CuGa₂Te₄ [I-42m]
functional: the Boltzmann equation for a metal (on r²SCAN's electron-phonon coupling, with PBEsol's spin-orbit correction)
electron MFP at 300 K (r²SCAN, incl. SOC correction if any): 5.8 nm
phonon-limited electrical resistivity at 300 K (r2SCAN, including any spin-orbit correction): 53.13 uOhm cm
r2SCAN resistivity of a square wire of width 8 nm at 300 K, including any spin-orbit correction: 72.8 uOhm cm
Drude relaxation time at 300 K (r2SCAN, with any spin-orbit correction): 13.1 fs
maximum-to-minimum directional resistivity ratio: 1.91
ρph(300 K) along the most conductive axis: 44.69 uOhm cm

Ir₃Zn [Imm2]
functional: the Boltzmann equation for a metal (on r²SCAN's electron-phonon coupling, with PBEsol's spin-orbit correction)
electron MFP at 300 K (r²SCAN, incl. SOC correction if any): 7.3 nm
phonon-limited electrical resistivity at 300 K (r2SCAN, including any spin-orbit correction): 15.05 uOhm cm
r2SCAN resistivity of a square wire of width 8 nm at 300 K, including any spin-orbit correction: 12.8 uOhm cm
electron mean free time in the Drude model at 300 K: 12.2 fs
r2SCAN electrical resistivity anisotropy ratio (max/min, including any SOC correction): 3.07
lowest principal value of ρe-ph at 300 K from r2SCAN with any correction for spin-orbit interaction: 9.35 uOhm cm

Zr₄TlC₃ [P6₃/mmc]
functional: the Boltzmann equation for a metal (on r²SCAN's electron-phonon coupling, with PBEsol's spin-orbit correction)
electron MFP at 300 K (r²SCAN, incl. SOC correction if any): 9.8 nm
ρph(300 K): 27.91 uOhm cm
r2SCAN resistivity of a square wire of width 8 nm at 300 K, including any spin-orbit correction: 35.6 uOhm cm
Drude relaxation time at 300 K (r2SCAN, with any spin-orbit correction): 18.2 fs
r2SCAN electrical resistivity anisotropy ratio (max/min, including any SOC correction): 5.64
lowest principal value of ρe-ph at 300 K from r2SCAN with any correction for spin-orbit interaction: 20.25 uOhm cm